First-principles data

r²SCAN-L run on CdYSn2 (space group P4/mmm) finished: mean atomic volume = 25.0 Å3/atom
DFT-r2SCAN run on Li2PaPt2 (space group R-3m, #166) finished: zz component of the Li electric-field-gradient tensor in its principal axis system = -0.03 ×10²¹ V/m²
r²SCAN+rVV10 run on Sr2ZnBiSb (space group Cmc2_1, #36) finished: electron mass parallel to the c-axis = 0.12 m_0, me* along b = 0.13 m_0, a-axis electron effective mass = 0.14 m_0
r²SCAN + SOC run on vacancy-ordered double perovskite rubidium hexabromotitanate(IV) finished: intrinsic Seebeck coefficient at 900 K with DOS scattering = 797 uV/K